Computed values

- tetragonal SrTiO3 [I4/mcm], H dopant on a Ti site (HTi), substituted fraction x = 1/8: DFT (r2SCAN) (remark: doubtful: the moment doesn't fit the electron count, so bands are partly filled on this k-mesh) M_tot per cell 2.639 μ_B, largest single-site spin moment (m_max) 0.329 μ_B
- iron germanide Fe3Ge [Pm-3m], Co dopant on a Ge site (CoGe), substituted fraction x = 1/8: DFT-PBEsol (remark: doubtful) M_tot per cell 53.8 μ_B
- LaAlB2O6 [R-3], Ti dopant on a La site (TiLa), substituted fraction x = 1/4: DFT-PBEsol M_tot per cell 1 μ_B, largest single-site spin moment (m_max) 0.829 μ_B
- InClBr2 [P1], Se substituting for Cl (site 2 of 2), 1 in 8: r²SCAN+D4 M_tot per cell 1 μ_B, largest single-site spin moment (m_max) 0.679 μ_B